First-principles data

According to r2SCAN, Ga₅InP₃Sb₃ (space group P3m1) (P = 2 GPa) has a lowest zone-center optical phonon frequency (negative if imaginary) of 26.16 1/cm.
At the r2SCAN+rVV10 level, C3H10NI (space group P21/m) shows an effective electron mass in the b direction of 0.69 mₑ, an effective electron mass m*e (∥ [101]) of 0.89 mₑ and an effective electron mass at 14° to the [101̄] direction of 4.8 mₑ.
At the PBEsol level, CdLiNaO₄Ti (space group I4̄) ((001) biaxial strain, ε = +3%) shows a lowest zone-center optical phonon frequency (negative if imaginary) of 128.1 1/cm, an average electronic part of the relative permittivity of 3.669, a zero-frequency electronic refractive index (directional average) of 1.916 and a linear birefringence (e-ray index minus o-ray index) of 0.032.
According to HSE06 + SOC, Ba₃Ca₂SrTe₆ (space group C2/m) has an intrinsic σ/τ along the most conductive axis at 900 K of 4.4e-05 ×10¹⁸ per Ω m s, an undoped electrical conductivity normalised by relaxation time τ (second principal axis, 900 K) of 4.3e-05 ×10¹⁸ per Ω m s and an undoped electrical conductivity over relaxation time along the third principal axis at 900 K of 4.3e-05 ×10¹⁸ per Ω m s.
According to r2SCAN+rVV10, a neutral Se vacancy in wurtzite MgSe (space group P63mc) (Se-rich) has an E_f of 4.5 eV.
According to vdW-DF3-opt2, the (010) face of Ge₃MoSiW (space group Cm) (9.8 Å thick) has a workfunction of 5.0 eV.
According to r2SCAN, Na₂Nb₂SSe₃ (space group P3m1) has an energy separation ΔE to the next valence band of 0.53 eV.
According to perturbation theory (r2SCAN), ordered W₀.₅Mo₀.₅O₃ (space group Pc) (temperature: 900, bands: hse06, carriers: electrons, doping: 19) has an ε∞ used in AMSET of 5.4.
According to r2SCAN with HSE06 band edges, Sc3RuC4 on 6H-SiC(0001) (remark: this method failed its lab check) has an electron barrier height of 1.10 eV and a hole barrier height of 1.81 eV.
According to r2SCAN, CsGa₂H₈Rb (space group R3̄m) has an electric field gradient Vzz at Cs of -2.14 ×10²¹ V/m², an EFG asymmetry parameter η at the Cs site of 0.00, an absolute value of eQV_zz/h at the cesium nucleus of 0.177 MHz, a highest Cs NQR frequency of 0.038 MHz, an electric field gradient Vzz at Rb of 2.34 ×10²¹ V/m² and an EFG asymmetry parameter η at the Rb site of 0.00.
According to r2SCAN, Ge₂S₃Sc₆Si (space group C2/m) has a C11 of 188 GPa, a C12 of 41.6 GPa, a C13 of 32.2 GPa, a C22 of 137 GPa, a C23 of 72.3 GPa and a C33 of 155 GPa.
According to PBEsol, PuIn2 (space group Cmmm) (remark: not the ground state; doubtful) has a formation energy from the elements of -0.3 eV/atom.
According to r2SCAN+rVV10, C₆H₆CdN₄O₄ (space group P1̄) has a n(N 2p) per atom summed over filled states of 3.1, a VBM-referenced center of mass of the occupied N 2p partial DOS of -4.77 eV, a n(H 1s) per atom summed over filled states of 0.6 and a VBM-referenced center of mass of the occupied H 1s partial DOS of -6.60 eV.
At the r2SCAN level, F₈Li₂PbZr (space group I4̄) shows a mean Li Bader volume of 3.2 Å3, a mean Pb Bader volume of 19.7 Å3, a mean Zr Bader volume of 9.3 Å3 and a mean F Bader volume of 14.3 Å3.
At the HSE06 level, Zr on Al's site next to interstitial H in α-Al2O3 (space group R-3c) shows a transition level ε(2+/0) measured from the VBM of 4.26 eV, a transition level ε(2+/0) measured down from the CBM of 3.85 eV, a transition level ε(0/-) measured from the VBM of 6.98 eV, a transition level ε(0/-) measured down from the CBM of 1.13 eV, a transition level ε(-/2-) measured from the VBM of 8.00 eV and a transition level ε(-/2-) measured down from the CBM of 0.11 eV.
At the r2SCAN+D3(BJ) level, Ti3SSe5 (space group P3m1) (at 2 GPa) shows a lowest zone-center optical phonon frequency (negative if imaginary) of 32.76 1/cm.
At the r2SCAN level, AcO₁₂Pu₃Tl₂ (space group R3̄m) shows a formation energy from the elements of -2.5 eV/atom.
According to r2SCAN, the (001) face of In₂Pd₉Ta (space group P4/mmm) has a surface energy σ of 1.4 J m⁻².
At the rVV10 level, HfV2S3Se3 (space group P3m1) shows a calculated band gap of 0.0 eV.
At the r2SCAN+rVV10 level, Cs₃PaSe₈ (space group I4̄2m) shows a C11 of 35.5 GPa, a C12 of 19.9 GPa, a C13 of 6.2 GPa, a C33 of 35.1 GPa, a C44 of 5.8 GPa and a C66 of 13.0 GPa.
According to r2SCAN, Cu₃GeS₂Se₂ (space group Fmm2) has a shear modulus of 29.7 GPa, an elastic modulus of 79.2 GPa, a ν of 0.33, a theoretical density of 5.18 g cm⁻³, a bulk modulus (K) of 78.7 GPa and an AU of 0.86.
According to PBEsol, a thin (101̄0)-oriented layer of Nb₃Pt₂Ti₄ (≈8-Å-thick layer with the outermost Pt substituted by Ni, indices in the ordered crystal's lattice basis) has a mean NN distance of 2.538 angstrom, a height difference Δz between the highest and lowest atoms of 6.127 angstrom and a dNN between a substituted site and the rest of the film of 2.351 angstrom.
According to HSE06, K2Li2HfSe4 (space group C2/m) has a volume per atom of 24 Å3/atom.
At the r2SCAN with HSE06 band edges level, Pt substituting for Si in quartz (silicon(IV) oxide) (space group P3₂21) (in the growth environment that most promotes this defect) shows a formation energy at the VBM for charge state +2 of 2.80 eV, a formation energy at the VBM for charge state +1 of 2.92 eV, a formation energy at the VBM for charge state 0 of 4.61 eV, a formation energy at the VBM for charge state -1 of 8.31 eV, a formation energy at the VBM for charge state -2 of 13.82 eV and a formation energy at the VBM for charge state -3 of 21.52 eV.
At the HSE06 level, C substituting for O in Si₂N₂O glass (remark: this method missed its lab check in oxides; a learned potential made the glass) shows a SD of vertical charge transition level from E_VBM across defect sites (q: +2 → +1) of 0.41 eV, a SD of vertical charge transition level from E_VBM across defect sites (q: +1 → 0) of 0.83 eV, a SD of vertical charge transition level from E_VBM across defect sites (q: 0 → -1) of 0.72 eV, a SD of vertical charge transition level from E_VBM across defect sites (q: -1 → 0) of 0.66 eV, a SD of vertical charge transition level from E_VBM across defect sites (q: -1 → -2) of 0.65 eV and a SD of vertical charge transition level from E_VBM across defect sites (q: -2 → -1) of 0.38 eV.
According to r2SCAN shifted to the HSE06 gap, Cr₃LuMg₂S₈ (space group R3̄m) has an ordinary refractive index at 589 nm of 2.71 and a refractive index along the c axis at 589 nm of 2.63.
At the HSE06 level, HNaO₇P₂Zn (space group P1̄) shows a calculated lowest direct bandgap of 6.91 eV and a calculated Eg^SOC of 6.81 eV.
At the r2SCAN+rVV10 shifted to the HSE06 gap level, C13H17BrClNO2 (space group P21) shows a static index of refraction (electronic only) of 1.67, an optical dielectric constant of 2.77, an index of refraction n for 589 nm light of 1.69, an optical birefringence (λ → ∞) of 0.137, a Δn at 589 nm of 0.151 and an Abbe number Vd of 46.
According to HSE06 + SOC, holes in the valence band of Ag₂GeHgSSe₃ (space group Cm) has a S (600 K, doping 1e+18 cm⁻³) of 620 μV/K, a S (600 K, doping 1e+19 cm⁻³) of 425 μV/K, a S (600 K, doping 1e+20 cm⁻³) of 249 μV/K and a S (600 K, doping 1e+21 cm⁻³) of 122 μV/K.
At the r2SCAN level, dilithium peroxide (space group R3m) shows an effective mass of electrons of 0.90 mₑ.
According to HSE06, Br₇InNa₂Pb₂ (space group Imm2) has a calculated lowest direct bandgap of 2.67 eV, a calculated Eg^SOC of 1.70 eV and a calculated smallest same-k valence-to-conduction gap with SOC of 1.70 eV.
At the PBEsol level, GaInMgS₂Te₂ (space group P1) shows a directional harmonic mean hole mass ⟨1/mh*⟩⁻¹ of 0.303 mₑ, a Hill-averaged shear modulus GH of 16.13 GPa, a modulus of elasticity (Hill average) of 41.25 GPa, a Poisson's ratio (Hill) of 0.278 and an aggregate compressional wave velocity VP of 3.416 km s⁻¹.